Calculated properties

trigonal BaCu2LaSb2 (P-3m1) by r²SCAN+rVV10 => copper 3d occupation number per atom 9.8, occupied Cu 3d band center relative to the Fermi level -3.36 eV, antimony 5s occupation number per atom 1.6, occupied Sb 5s band center relative to the Fermi level -9.87 eV, antimony 5p occupation number per atom 4.2, occupied Sb 5p band center relative to the Fermi level -2.97 eV
Ba2Ru3O10 (C2/m) by r2SCAN => Ba 5d PDOS at E_F (states/eV/Ba atom) 0.043, Ru 4d PDOS at E_F (states/eV/Ru atom) 0.67, O 2p PDOS at E_F (states/eV/O atom) 0.26
hexagonal GeLaPd (P-6m2) by r2SCAN => average Bader charge of La 1.59 e, average Bader charge of Pd -0.89 e, average Bader charge of Ge -0.70 e
tetragonal FePRu (P4/nmm) by r2SCAN => worst-axis resistivity scaling figure of merit ρ_0 × λ 46.9 ×10⁻¹⁶ Ω m²
orthorhombic Cd3PbSSe3 (Pmm2) by r2SCAN => volume per atom 30.4 A^3/atom
orthorhombic Cu2SiZr (Cmcm) by r2SCAN => minimum Cu–Si interatomic distance 2.42 Å, minimum Zr–Si interatomic distance 2.72 Å
carbon nitride imide (C2HN3) by r2SCAN => minimum H–N interatomic distance 1.02 Å, minimum C–N interatomic distance 1.45 Å
CaHPO4 (P1), electrons by HSE06 + SOC => (PF/τ)_max (300 K) 3.0 ×10¹⁰ W/(m K² s), (PF/τ)_max (600 K) 8.3 ×10¹⁰ W/(m K² s), (PF/τ)_max (900 K) 15 ×10¹⁰ W/(m K² s)
In4PAsSb2 (Amm2) by r²SCAN+SOC => enthalpy of formation -0.28 eV atom⁻¹
tetragonal Cu2MgSiTe4 (I-42m) by r2SCAN => Kurtz–Perry effective second-harmonic generation coefficient d_KP 92.4 pm/V, largest nonlinear optical coefficient d with fundamental and second harmonic polarised in the same direction 126 pm/V, Miller coefficient 0.165 pm/V
rhombohedral Mo2NbSe2Te4 (R3m) by r²SCAN+rVV10 => electric field gradient V_zz at Nb -7.55 ×10²¹ V/m², Nb-site field-gradient asymmetry parameter 0.02, magnitude of the Nb quadrupole coupling constant 58.4 MHz, highest-frequency Nb NQR line 9.73 MHz
Sr2MnO3 (Immm) by r2SCAN => DOS near E_F (about ±0.4 eV) 0.107 states/eV per atom, spin polarization P close to the Fermi level 7.50 %, highest spin moment of any atom 3.167 μB
orthorhombic F6KNiRh (Imma) by r²SCAN+U => energy above hull (E_hull) 16 meV per atom, crystal density 3.89 g cm⁻³
CaCu4Al8 (I4/mmm), neutral Ca vacancy, Ca-rich by r2SCAN => formation energy of the unrelaxed defect 2.36 eV, total moment difference (final − initial) 0.0 μB
monoclinic O4ScY (Cm), hole trapped by its own lattice distortion by r2SCAN => energy gain upon self-trapping 0.68 eV, energy level above the valence band maximum 1.84 eV, lattice distortion energy 1.16 eV
hexagonal RuV3Zr2 (P6_3/mmc), (0001)-oriented surface, outermost layer half a layer of Ru, subsurface Zr by r2SCAN => surface energy σ 2.71 J/m2